Simulation summary

With r2SCAN+rVV10, we obtain for Mg8MoCd7AlSn15As32 (P-4) a unit cell volume (64 atoms) of 1749 Å³. With r2SCAN, we obtain for Ta3Be2B4 (C2/m) a unit cell volume (Z = 2) of 172.3 Å³. With SevenNet-l3i5 (machine-learned potential), we obtain for LuAsO4 (P4/nbm) a unit cell volume of 136.1 Å³ and a number of atoms in the cell of 12. Calculations on millerite (NiS) (R3m) with r2SCAN yield a unit-cell volume (hexagonal axes) of 249.7 Å³ and a number of atoms in the cell of 18. With PET-OMAD-S (machine-learned potential), we obtain for HfZr3 (P-6m2) a unit-cell volume of 89.08 Å³ and a number of atoms in the cell of 4. Calculations on Cs4Hg2AsSb (Amm2) with PBEsol yield a unit cell volume of 699.5 Å³, a number of formula units Z of 2 and a volume per atom of 43.72 Å³. Calculations on K3AuSi4 (Pmmn) with r2SCAN yield a cell volume V of 466.8 Å³, a number of atoms in the cell of 16 and a volume per atom of 29.17 Å³. Calculations on C36H26Cd2Cl4N8 (P-1) with r2SCAN+rVV10 yield a unit cell volume (Z = 1) of 835.2 Å³ and a volume per atom of 10.99 Å³. Calculations on TaH2 (Fm-3m) with r2SCAN yield a conventional cell volume of 91.68 Å³, a number of atoms in the cell of 12 and a volume per atom of 7.640 Å³. With SCAN, we obtain for As (Pm-3m) a volume of the conventional unit cell (1 atom) of 19.57 Å³. With HSE06, we obtain for MgSbO(BO3) (Pnma) a unit-cell volume of 369.0 Å³ and a number of atoms in the cell of 28. Calculations on MgZn5O6 (P31m) with MACE-MPA-0+D3(BJ) (machine-learned potential) yield a volume of the unit cell of 145.1 Å³ and a number of formula units Z of 1. Calculations on anatase-type SnO2 (I41/amd) with r2SCAN yield a unit cell volume of 163.2 Å³ and a number of atoms in the cell of 12. Calculations on C11H16O8 (P21) with r2SCAN+rVV10 yield a cell volume of 571.2 Å³, a number of formula units Z of 2 and a volume per atom of 8.160 Å³. With r2SCAN, we obtain for Ba2CoPtN (P4/mmm) a volume of the conventional unit cell (5 atoms) of 115.0 Å³. With GFN1-xTB (tight binding), we obtain for GeSi2N4 (I-42d) a unit cell volume (Z = 4) of 305.4 Å³.